When MoTiHfO7 in #11 is calculated with r2SCAN+rVV10, the magnetic moment per atom is 0.0 μB/atom.

We ran r2SCAN+U on NpPr2O4Se in #166 (remark: 4f moments left out; the magnetic order is undecided) and found that its magnetic moment per atom is 0.4 μB/atom.

When V2SSe3 in #25 is calculated with rVV10, the magnetic moment per atom is 0.3 μB/atom.

When Bi3La8Sb3 in #5 is calculated with r2SCAN+rVV10, the magnetic moment per atom is 0.2 μB/atom.

When Al3NiNaCl12 in #14 is calculated with r2SCAN+U+rVV10, the magnetic moment per atom is 0.1 μB/atom.

When PtLa2O4 in #64 is calculated with r2SCAN meta-GGA, the magnetic moment per atom is 0.0 μB/atom.

When Co4ZrHf2As4 in #6 is calculated with r2SCAN meta-GGA, the magnetic moment per atom is 0.0 μB/atom.

We ran PBEsol+SOC on Fe6PtCo in #187 (remark: not the ground state) and found that its magnetic moment per atom is 2.3 μB/atom.